Crystal	Space group	Functional	Result	measured
monoclinic Sr$_{2}$Ca$_{3}$Sn$_{4}$	P2$_{1}$/c, #14	r2SCAN meta-GGA	hull distance 12 meV per atom; E$_{coh}$ 3.31 eV/atom; electronic density of states at the Fermi level N(E$_{F}$) 0.78 per eV per atom; bare electronic specific heat coefficient γ 16.65 mJ/(mol K²); mass per unit volume 4.34 g/cm^3; energy of formation including the spin-orbit interaction -0.772 eV/atom	-
rhombohedral Ca$_{2}$MgCu$_{3}$	R-3m, #166	r2SCAN meta-GGA	hull distance 93 meV per atom; E$_{coh}$ 2.95 eV/atom; electronic density of states at the Fermi level N(E$_{F}$) 0.49 per eV per atom; bare electronic specific heat coefficient γ 6.96 mJ/(mol K²); mass per unit volume 4.22 g/cm^3	-
monoclinic In$_{3}$Se$_{4}$	C2/m, #12	r2SCAN+rVV10	hull distance 50 meV per atom; E$_{coh}$ 3.30 eV/atom; electronic density of states at the Fermi level N(E$_{F}$) 0.17 per eV per atom; bare electronic specific heat coefficient γ 2.73 mJ/(mol K²); mass per unit volume 6.06 g/cm^3	-
triclinic Au$_{4}$GaSb	P-1, #2	r2SCAN meta-GGA	hull distance 81 meV per atom; E$_{coh}$ 3.19 eV/atom; electronic density of states at the Fermi level N(E$_{F}$) 0.35 per eV per atom; bare electronic specific heat coefficient γ 4.92 mJ/(mol K²); mass per unit volume 13.67 g/cm^3; energy of formation including the spin-orbit interaction -0.009 eV/atom	-
hexagonal Ti$_{6}$GaAs$_{2}$	P-62m, #189	r2SCAN meta-GGA	hull distance 4 meV per atom; E$_{coh}$ 4.85 eV/atom; electronic density of states at the Fermi level N(E$_{F}$) 0.35 per eV per atom; bare electronic specific heat coefficient γ 7.47 mJ/(mol K²); mass per unit volume 5.79 g/cm^3	-
tetragonal YScTa$_{2}$Ge$_{2}$	P4mm, #99	r2SCAN meta-GGA	hull distance 27 meV per atom; E$_{coh}$ 5.97 eV/atom; electronic density of states at the Fermi level N(E$_{F}$) 0.36 per eV per atom; bare electronic specific heat coefficient γ 5.04 mJ/(mol K²); mass per unit volume 8.84 g/cm^3; energy of formation including the spin-orbit interaction -0.669 eV/atom	-
Fe2Pd7Pt2	P-1	r2SCAN meta-GGA	hull distance 15 meV per atom; E$_{coh}$ 4.65 eV/atom; electronic density of states at the Fermi level N(E$_{F}$) 0.64 per eV per atom; bare electronic specific heat coefficient γ 16.5 mJ/(mol K²); mass per unit volume 12.87 g/cm^3; energy of formation including the spin-orbit interaction -0.151 eV/atom	-
hexagonal Ti$_{3}$V$_{2}$Ge$_{3}$	P6$_{3}$/mcm, #193	r2SCAN meta-GGA	hull distance 0.0 meV per atom; E$_{coh}$ 5.06 eV/atom; electronic density of states at the Fermi level N(E$_{F}$) 0.43 per eV per atom; bare electronic specific heat coefficient γ 8.00 mJ/(mol K²); mass per unit volume 6.35 g/cm^3	-
monoclinic Y$_{2}$Ga$_{2}$Si	C2/m, #12	r2SCAN meta-GGA	hull distance 76 meV per atom; E$_{coh}$ 4.47 eV/atom; electronic density of states at the Fermi level N(E$_{F}$) 0.47 per eV per atom; bare electronic specific heat coefficient γ 5.55 mJ/(mol K²); mass per unit volume 5.38 g/cm^3	-
monoclinic La$_{4}$CO$_{3}$	P2/c, #13	r2SCAN meta-GGA	hull distance 3 meV per atom; E$_{coh}$ 6.38 eV/atom; electronic density of states at the Fermi level N(E$_{F}$) 0.31 per eV per atom; bare electronic specific heat coefficient γ 5.84 mJ/(mol K²); mass per unit volume 7.07 g/cm^3	-
RhGeRuO6	P42nm	r2SCAN meta-GGA	hull distance 47 meV per atom; E$_{coh}$ 4.92 eV/atom; electronic density of states at the Fermi level N(E$_{F}$) 0.18 per eV per atom; bare electronic specific heat coefficient γ 3.87 mJ/(mol K²); mass per unit volume 6.81 g/cm^3	-
Y6Ni2Ga	Immm	r2SCAN meta-GGA	hull distance 8 meV per atom; E$_{coh}$ 4.45 eV/atom; electronic density of states at the Fermi level N(E$_{F}$) 0.87 per eV per atom; bare electronic specific heat coefficient γ 18.45 mJ/(mol K²); mass per unit volume 5.36 g/cm^3	-
monoclinic Sr$_{6}$Sb$_{2}$N	P2$_{1}$/c, #14	r2SCAN+rVV10	hull distance 105 meV per atom; E$_{coh}$ 3.36 eV/atom; electronic density of states at the Fermi level N(E$_{F}$) 0.46 per eV per atom; bare electronic specific heat coefficient γ 9.81 mJ/(mol K²); mass per unit volume 4.47 g/cm^3; energy of formation including the spin-orbit interaction -0.907 eV/atom	-
rhombohedral LaHf$_{2}$Zn$_{9}$	R-3m, #166	r2SCAN meta-GGA	hull distance 10 meV per atom; E$_{coh}$ 2.80 eV/atom; electronic density of states at the Fermi level N(E$_{F}$) 0.48 per eV per atom; bare electronic specific heat coefficient γ 13.7 mJ/(mol K²); mass per unit volume 8.91 g/cm^3; energy of formation including the spin-orbit interaction -0.308 eV/atom	-
tetragonal CaLa$_{4}$Te$_{5}$	I4/mmm, #139	r2SCAN+rVV10	hull distance 14 meV per atom; E$_{coh}$ 5.01 eV/atom; electronic density of states at the Fermi level N(E$_{F}$) 0.60 per eV per atom; bare electronic specific heat coefficient γ 14.2 mJ/(mol K²); mass per unit volume 6.13 g/cm^3; energy of formation including the spin-orbit interaction -1.838 eV/atom	-
orthorhombic TiRh$_{8}$Sn$_{2}$	Immm, #71	r2SCAN meta-GGA	hull distance 79 meV per atom; E$_{coh}$ 5.35 eV/atom; electronic density of states at the Fermi level N(E$_{F}$) 0.50 per eV per atom; bare electronic specific heat coefficient γ 13.0 mJ/(mol K²); mass per unit volume 10.69 g/cm^3; energy of formation including the spin-orbit interaction -0.371 eV/atom	-
orthorhombic VGaSn	Pnma, #62	r2SCAN meta-GGA	hull distance 84 meV per atom; E$_{coh}$ 3.71 eV/atom; electronic density of states at the Fermi level N(E$_{F}$) 0.38 per eV per atom; bare electronic specific heat coefficient γ 2.70 mJ/(mol K²); mass per unit volume 6.96 g/cm^3; energy of formation including the spin-orbit interaction -0.116 eV/atom	-
trigonal Ir$_{2}$Pt	P-3m1, #164	r2SCAN meta-GGA	hull distance 47 meV per atom; E$_{coh}$ 6.60 eV/atom; electronic density of states at the Fermi level N(E$_{F}$) 1.11 per eV per atom; bare electronic specific heat coefficient γ 7.83 mJ/(mol K²); mass per unit volume 22.02 g/cm^3; energy of formation including the spin-orbit interaction 0.048 eV/atom	-
rhombohedral La$_{2}$Rh$_{3}$Si	R-3m, #166	r2SCAN meta-GGA	hull distance 62 meV per atom; E$_{coh}$ 5.73 eV/atom; electronic density of states at the Fermi level N(E$_{F}$) 0.46 per eV per atom; bare electronic specific heat coefficient γ 6.48 mJ/(mol K²); mass per unit volume 9.18 g/cm^3	-
orthorhombic Cu$_{2}$Zn$_{3}$	Fdd2, #43	r2SCAN meta-GGA	hull distance 59 meV per atom; E$_{coh}$ 2.51 eV/atom; electronic density of states at the Fermi level N(E$_{F}$) 0.22 per eV per atom; bare electronic specific heat coefficient γ 2.55 mJ/(mol K²); mass per unit volume 8.40 g/cm^3	-
Mn2AuN	P63/mmc	r2SCAN meta-GGA	hull distance 18 meV per atom; E$_{coh}$ 4.13 eV/atom; electronic density of states at the Fermi level N(E$_{F}$) 0.37 per eV per atom; bare electronic specific heat coefficient γ 3.48 mJ/(mol K²); mass per unit volume 10.31 g/cm^3; energy of formation including the spin-orbit interaction -0.470 eV/atom	-
La3CO2	Fddd	r2SCAN meta-GGA	hull distance 0.0 meV per atom; E$_{coh}$ 6.35 eV/atom; electronic density of states at the Fermi level N(E$_{F}$) 0.24 per eV per atom; bare electronic specific heat coefficient γ 3.42 mJ/(mol K²); mass per unit volume 6.92 g/cm^3	-
tetragonal Co$_{3}$B	I-4, #82	r2SCAN meta-GGA	hull distance 38 meV per atom; E$_{coh}$ 5.20 eV/atom; electronic density of states at the Fermi level N(E$_{F}$) 0.72 per eV per atom; bare electronic specific heat coefficient γ 6.76 mJ/(mol K²); mass per unit volume 8.49 g/cm^3	Co3B (Pnma): Sommerfeld coefficient = 21.148 mJ/(mol K²); Co3B (orthorhombic, Pnma): density = 8.13 g/cm³ (theoretical density)
tetragonal YPt$_{2}$Al$_{2}$	I4/mmm, #139	r2SCAN meta-GGA	hull distance 4 meV per atom; E$_{coh}$ 5.75 eV/atom; electronic density of states at the Fermi level N(E$_{F}$) 0.50 per eV per atom; bare electronic specific heat coefficient γ 5.90 mJ/(mol K²); mass per unit volume 9.60 g/cm^3; energy of formation including the spin-orbit interaction -1.199 eV/atom	-